DFT results

GdY2Cd3 (P4/mmm) by two-component LDA → positron lifetime in the defect-free lattice 189 ps